First-principles data

Task: estimate the r2SCAN meta-GGA result for hexagonal PrCuAl (P6̄2m, No. 189).
Answer: conventional cell volume 187.7 Å³, number of formula units Z 3 and volume per atom 20.85 Å³

Q: What does r²SCAN+rVV10 give for monoclinic GeSbP (Pm, No. 6)?
A: The unit cell volume is 152.7 Å³, the number of formula units Z is 2 and the volume per atom is 25.45 Å³.

Q: What does r2SCAN meta-GGA give for rhombohedral Ga₃PO₇ (R3m, No. 160)?
A: The unit cell volume (hexagonal axes) is 366.3 Å³ and the number of atoms in the cell is 33.

Q: What does HSE12s give for monoclinic Fe₁₀CoPd (C2/m, No. 12)?
A: The volume of the unit cell (Z = 2) is 331.9 Å³ and the volume per atom is 13.83 Å³.

Task: estimate the SevenNet-l3i5 (machine-learned potential) result for 51R-silicon carbide.
Answer: conventional cell volume (hexagonal axes) 1070 Å³ and number of formula units Z 51

Task: estimate the DFT (PBEsol) result for tetragonal CaSn₄ (I4/mmm, No. 139).
Answer: volume of the conventional unit cell (Z = 2) 296.0 Å³ and volume per atom 29.60 Å³

Task: estimate the optPBE-vdW result for tetragonal BeZnGe₂As₄ (I4̄2m, No. 121).
Answer: unit cell volume 354.4 Å³, number of atoms in the cell 16 and volume per atom 22.15 Å³

Task: estimate the revPBE result for orthorhombic strontium hafnate (Pnma, No. 62).
Answer: unit cell volume (20 atoms) 284.6 Å³ and volume per atom 14.23 Å³

Q: What does optB88-vdW give for HfTiGe (Ima2)?
A: The unit cell volume (Z = 4) is 217.4 Å³.

Q: What does r2SCAN meta-GGA give for Ag2SO3 (P21/c)?
A: The cell volume is 351.6 Å³ and the number of formula units Z is 4.

Task: estimate the r2SCAN meta-GGA result for orthorhombic In₃NAs₂ (Imm2, No. 44).
Answer: unit cell volume 281.4 Å³ and number of atoms in the cell 12

Task: estimate the r²SCAN+rVV10 result for tetragonal GdBiO₄ (I4₁/a, No. 88).
Answer: cell volume (24 atoms) 322.6 Å³

Q: What does HSE06+D3 give for orthorhombic Cs₂(NO₂)Cl (Amm2, No. 38)?
A: The unit-cell volume (Z = 2) is 298.3 Å³ and the volume per atom is 24.86 Å³.

Q: What does r2SCAN meta-GGA give for cubic AuBe (P2₁3, No. 198)?
A: The volume of the unit cell (Z = 4) is 103.0 Å³.

Q: What does r2SCAN meta-GGA give for monoclinic GaBAl₃O₈ (Cm, No. 8)?
A: The conventional cell volume is 248.2 Å³ and the number of formula units Z is 2.

Task: estimate the HSEsol result for Pb15SnTe16 (Im-3m).
Answer: volume of the conventional unit cell 2127 Å³ and number of atoms in the cell 64

Task: estimate the MACE-MPA-0 (machine-learned potential) result for tetragonal sodium bismuth sulfide (P4/mmm, No. 123).
Answer: conventional cell volume 93.73 Å³, number of atoms in the cell 4 and volume per atom 23.43 Å³

Task: estimate the PET-OMat-S (machine-learned potential) result for monoclinic InAlPAs (Cc, No. 9).
Answer: unit cell volume 396.2 Å³ and number of formula units Z 4

Q: What does r2SCAN meta-GGA give for hexagonal NbAl₅ (P6₃22, No. 182)?
A: The volume of the conventional unit cell (12 atoms) is 192.3 Å³ and the volume per atom is 16.02 Å³.

Q: What does PET-MAD-S 1.6 (machine-learned potential) give for cubic cesium hexafluorostannate (Fm3̄m, No. 225)?
A: The cell volume V (36 atoms) is 766.3 Å³.

Task: estimate the DFT (PBEsol) result for monoclinic CaMgAuAl (C2/m, No. 12).
Answer: cell volume V 345.3 Å³ and number of formula units Z 4

Q: What does DFT (PBEsol) give for trigonal In₃Al₅P₈ (P3m1, No. 156)?
A: The conventional cell volume (16 atoms) is 355.4 Å³.

Task: estimate the r2SCAN meta-GGA result for cubic Sn₁₃Ge₄ (Fd3̄m, No. 227).
Answer: unit cell volume 5043 Å³ and number of formula units Z 8

Task: estimate the DFT (PBE) result for CdZnO2 (Cm).
Answer: unit-cell volume 350.2 Å³ and number of formula units Z 6

Task: estimate the DFT (PBEsol) result for AlPO4 (I-4).
Answer: volume of the unit cell (12 atoms) 189.2 Å³

Q: What does PET-MAD-S 1.6 (machine-learned potential) give for InBiV2O8 (I-4m2)?
A: The unit cell volume (Z = 2) is 317.9 Å³ and the volume per atom is 13.25 Å³.

Task: estimate the MS1 result for hexagonal IrGa (P6₃/mmc, No. 194).
Answer: unit cell volume (Z = 2) 62.54 Å³ and volume per atom 15.63 Å³

Q: What does r2SCAN meta-GGA give for orthorhombic InGa₃N₄ (Pmn2₁, No. 31)?
A: The cell volume V is 197.0 Å³ and the number of formula units Z is 2.

Q: What does DFT-LDA give for cubic PtAu (Pm3̄m, No. 221)?
A: The unit cell volume is 31.25 Å³, the number of formula units Z is 1 and the volume per atom is 15.63 Å³.

Q: What does r2SCAN meta-GGA give for trigonal lithium gallium selenide (P3m1, No. 156)?
A: The unit-cell volume is 93.28 Å³, the number of formula units Z is 1 and the volume per atom is 23.32 Å³.

Q: What does HSE06 hybrid DFT give for Na2CO3 (C2/m)?
A: The cell volume V (24 atoms) is 277.2 Å³.

Q: What does r²SCAN+SOC give for orthorhombic Ca₂Al₂In (Immm, No. 71)?
A: The unit cell volume (Z = 2) is 258.9 Å³ and the volume per atom is 25.89 Å³.